First-principles data

TiSn4S6 (Cc)
functional: DFT-HSE06
computed minimum direct band gap: 2.14 eV

NiSi₃P₃ (P2₁), (100)-oriented surface, top layer a half-occupied layer of Si, then 2 P
functional: DFT-r2SCAN
work function φ: 5.06 eV

AlN (F-43m), (110)-oriented surface
functional: r²SCAN+rVV10
specific surface energy: 2.72 J m⁻²

Li₂CdCl₄ (Imma)
functional: DFT-r2SCAN
conduction-band density-of-states effective mass: 0.44 mₑ
CB effective density of states at 300 K: 7.4e+18 per cm³
CB1–CB2 separation: 0.46 eV
hole mass: 2.4 mₑ
hole DOS effective mass: 2.4 mₑ
VB effective density of states at 300 K: 9.1e+19 per cm³

NbV₅Mo₄ (P4/mmm)
functional: DFT-r2SCAN
per-atom electron population of the occupied Nb(4d) states: 4.4
occupied Nb 4d band centre relative to EF: -1.84 eV
per-atom electron population of the occupied V(3d) states: 3.9
occupied V 3d band centre relative to EF: -1.53 eV
per-atom electron population of the occupied Mo(4d) states: 5.4
occupied Mo 4d band centre relative to EF: -2.12 eV

Ba₂PtZn₃Ge₄ (P-4m2)
functional: DFT-r2SCAN
optical reflectivity R at 450 nm: 55 %
optical reflectivity R at 550 nm: 49 %
optical reflectivity R at 633 nm: 46 %
optical reflectivity R at 650 nm: 46 %

YHfF₇ (P2₁)
functional: DFT-r2SCAN
remark: signs depend on the cell's orientation
r22 (ionic): 0.48 pm/V
r32 (ionic): 0.21 pm/V
r12 (ionic): -0.14 pm/V
r43 (ionic): 0.11 pm/V
r52 (ionic): 0.05 pm/V
r61 (ionic): 0.04 pm/V

Mn₂Be₁₇ (R-3m)
functional: DFT-r2SCAN
magnetization M: 0.28 μB/atom